formula & symmetry & case & method & result \\
\hline
Hf2NbB6 & P6/mmm & - & r2SCAN-L & density of states within about 0.2 eV of the Fermi level 0.215 states/eV per atom \\
Nb3Pd2 & I4/mmm & (101) surface, 11.0 Å film & hybrid DFT (HSE06) & calculated band gap 0.00 eV \\
rhombohedral YZnAsO & R-3m & - & DFT (r2SCAN) & electrons per atom (filled shells, As 4p) 4.5; band centre from the valence band top (filled shells, As 4p) -3.12 eV; electrons per atom (filled shells, O 2p) 4.9; band centre from the valence band top (filled shells, O 2p) -4.75 eV \\
triclinic Ba2Ni7F18 & P-1 & - & r2SCAN+U & mean Bader charge (Ba) 1.77 e; mean Bader charge (Ni) 1.49 e; mean Bader charge (F) -0.78 e \\
PbMnO3 & P2/c & - & r2SCAN+U+rVV10 & states at the Fermi level 0.33 per eV per atom \\
rhombohedral LaMgAg4Al2 & R-3m & - & DFT (r2SCAN) & reflectance (450 nm) 46 %; reflectance (550 nm) 56 %; reflectance (633 nm) 59 %; reflectance (650 nm) 62 % \\
monoclinic Na2PmErTe4 & P2/m & - & r2SCAN+rVV10 shifted to the HSE06 gap & refractive index at 589 nm (perpendicular to the ab plane) 2.77; refractive index at 589 nm (along b) 3.11; refractive index at 589 nm (along a) 3.11 \\
tetragonal PtPdNi2Si2 & P4mm & uniaxial strain ∥ [001]: +1.6% & DFT (PBEsol) & volume 12.5 Å³ per atom \\